DFT results

| crystal | space group | case | lab value | method | remark | result |
|---|---|---|---|---|---|---|
| glassy Si0.235C0.706N0.059:H (15 at.% H, ρ = 2.376 g/cm³) | - | - | - | r2SCAN+rVV10 | a learned potential made the glass | Young's modulus E 199.472 GPa; average coordination number Z 3.483; mean bond distance 1.689 Å; energy of formation 0.274 eV atom⁻¹; pressure 0.188 GPa |
| Mn4Co8Ga3Al | R-3m | - | - | r2SCAN meta-GGA | - | Mn 3d partial density of states at the Fermi level per eV per Mn atom 0.35; Co 3d partial density of states at the Fermi level per eV per Co atom 0.43; Ga 4s partial density of states at the Fermi level per eV per Ga atom 0.019; Ga 4p partial density of states at the Fermi level per eV per Ga atom 0.18; Al 3p partial density of states at the Fermi level per eV per Al atom 0.10 |
| monoclinic Cr1 Cs3 F6 | C2/m | - | - | HSE06 hybrid DFT | - | calculated electronic band gap 5.98 eV |
| monoclinic Mg1 O6 V2 | C2/m | (001) biaxial strain, ε∥ = +1.6%, ε⊥ = 0 | - | r2SCAN meta-GGA | doubtful: this method may have relaxed the cell to another structure than the given one | wavenumber of the lowest-lying optical phonon at the Brillouin zone centre (negative if imaginary) 89.10 1/cm; average ε∞ 3.813 |
| monoclinic C4H10CaN2O10 | C2/c | - | - | r2SCAN+rVV10 | - | average electron effective mass 7.20 m_e |
| monoclinic Cu1 Mn1 Na1 Se2 | Cm | -0.8% isotropic strain within the (001) plane | - | DFT (PBEsol) | - | maximum site-projected spin moment 3.797 Bohr magnetons; E_strain 0.845 meV per atom; average in-plane normal stress (+ tensile, − compressive) -0.805 GPa |
| LiOH·H2O | C2/m | - | density 1510 kg/m³, or 1.51 g/cm³ (monoclinic, 298 K) | r2SCAN+rVV10 | - | E_hull 0.0 meV per atom; crystal binding energy relative to isolated atoms 3.78 eV atom⁻¹; density 1.59 g cm⁻³ |
| orthorhombic Pt3 Rh1 Y4(001) surface | Pmm2 | Y-terminated, with Pt and Rh beneath | - | r2SCAN meta-GGA | - | workfunction 2.98 eV |
| orthorhombic Al1 In1 N5 Y3 | Imm2 | - | - | LAK | - | average electron effective mass 0.38 m_e |
| BaYCuTe2Se | Cmcm | N on Te's site, in the growth that favours it most | - | r2SCAN+rVV10 with HSE06 band edges | further charges may be stable | formation energy in the 0 charge state with the Fermi level at the valence band maximum 3.25 eV; formation energy in the -1 charge state with the Fermi level at the valence band maximum 3.45 eV |
| tetragonal La5 N4 O1 | I4/m | - | - | r2SCAN+rVV10 | - | density 7.02 g cm⁻³; signed distance to the hull of all other phases (positive above) 1 meV per atom; crystal binding energy relative to isolated atoms 6.27 eV atom⁻¹; total DOS at the Fermi energy 0.18 per eV per atom |
| rhombohedral Bi1 Li2 Rb1 | R3m | - | - | DFT-LDA | - | near-Fermi-level density of states (DOS, window half-width ≈ 0.2 eV) 0.058 states/eV per atom |
| tetragonal Ca1 Ge1 Li2 O4 | I-42m | point defect Al_Ge | - | r2SCAN with HSE06 band edges | - | 0–0 transition energy for electron capture starting from charge state 0 4.36 eV; relaxation energy for electron capture in charge state 0 1.46 eV; average vibrational quantum for electron capture by a centre of charge 0 60 meV; lower-bound estimate of the Huang–Rhys parameter S for electron trapping in charge state 0 24.4; classical electron capture barrier for charge state 0 1.44 eV; PL band maximum ħω_max for radiative capture of a CBM electron in charge state 0 2.90 eV |
| tetragonal As2 Cd1 Ce2 O2 Zn1 | P-4m2 | - | - | r2SCAN meta-GGA | - | volume per atom 19.5 Å3/atom |
| Si-I | - | Au_Si–Li_i pair | - | HSE06 hybrid DFT | - | total magnetization for charge state q = -1 1 Bohr magnetons; total magnetization for charge state q = -2 0 Bohr magnetons |
| Sr4Ni3Bi8 | P-4m2 | - | - | r2SCAN+rVV10 | - | n(Ni 3d) per atom summed over filled states 9.0; mean energy of the filled nickel 3d states measured from the Fermi level -1.73 eV; n(Bi 6s) per atom summed over filled states 1.8; mean energy of the filled bismuth 6s states measured from the Fermi level -10.83 eV; n(Bi 6p) per atom summed over filled states 3.8; mean energy of the filled bismuth 6p states measured from the Fermi level -2.35 eV |